Computed values

- Nb12Re5S2 (space group I4/mmm): r2SCAN+rVV10 volume of the unit cell (38 atoms) 631.6 Å³
- Li2AuSn (space group F-43m): r²SCAN volume of the unit cell (Z = 4) 273.9 Å³
- CdSnAs2 (cadmium tin diarsenide) (space group P-4m2, tetragonal): LDA volume of the unit cell (Z = 1) 107.9 Å³
- In1 Ir4 Y1 (space group F-43m, cubic): r²SCAN volume of the unit cell 417.3 Å³, number of formula units Z 4
- Cd4 Ge3 La4 Si1 (space group C2, monoclinic): SG4 volume of the unit cell (24 atoms) 595.4 Å³, volume per atom 24.81 Å³
- Hf1 Te1 (space group I41md, tetragonal): PET-OMat-S (machine-learned potential) volume of the unit cell 189.0 Å³, number of atoms in the cell 8
- TaGe2 (tantalum digermanide) (space group Fddd, orthorhombic): optB88-vdW volume of the unit cell 409.3 Å³, number of formula units Z 8, volume per atom 17.06 Å³
- KHS (potassium sulfhydrate) (space group P21/m, monoclinic): PBEsol volume of the unit cell 132.7 Å³, number of formula units Z 2
- At1 Co1 O6 Pb1 (space group P312, trigonal): r²SCAN volume of the unit cell (9 atoms) 125.7 Å³
- Ga1 Ni1 Yb1 (space group Pnma, orthorhombic): r²SCAN volume of the unit cell (12 atoms) 208.4 Å³, volume per atom 17.37 Å³
- Mg4ZnSn (space group R-3m): r²SCAN volume of the unit cell (hexagonal axes) 432.4 Å³, number of atoms in the cell 18
- LaO(O2) (space group Cmcm): r²SCAN volume of the unit cell (16 atoms) 215.5 Å³
- K1 Te6 Zr3 (space group R-3, rhombohedral): r2SCAN+rVV10 volume of the unit cell (hexagonal axes) 1089 Å³, number of atoms in the cell 30
- Nb1 O4 Sr2 (space group I4/mmm, tetragonal): MACE-MPA-0 (machine-learned potential) volume of the unit cell 210.0 Å³, number of atoms in the cell 14
- Ba2 Se3 (space group I41md, tetragonal): SOGGA volume of the unit cell 601.5 Å³, number of formula units Z 4
- Mo1 Nb1 Se4 (space group P-6m2, hexagonal): rev-vdW-DF2 volume of the unit cell (6 atoms) 127.1 Å³
- CrB-type scandium monosilicide: HISS volume of the unit cell (8 atoms) 142.8 Å³
- Nb1 Ru1 Ti2 (space group P4/mmm, tetragonal): rev-vdW-DF2 volume of the unit cell 63.16 Å³, number of atoms in the cell 4
- Cu2Zn3O5 (space group R3m): PBEsol volume of the unit cell (hexagonal axes, 30 atoms) 344.7 Å³
- Al1 Ti2 (space group I4/mcm, tetragonal): PBEsol volume of the unit cell (12 atoms) 200.4 Å³, volume per atom 16.70 Å³
- Cu4 Ga1 Mn1 (space group P-3m1, trigonal): r²SCAN volume of the unit cell (Z = 1) 75.90 Å³
- Cl6 Cs2 Th1 (space group Fm-3m, cubic): r2SCAN+rVV10 volume of the unit cell (36 atoms) 1198 Å³
- B19 AuCd (space group Pmma, orthorhombic): LDA volume of the unit cell 70.48 Å³, number of formula units Z 2
- Ag8 Sc1 (space group I4/mmm, tetragonal): PET-OMat-S (machine-learned potential) volume of the unit cell 327.6 Å³, number of atoms in the cell 18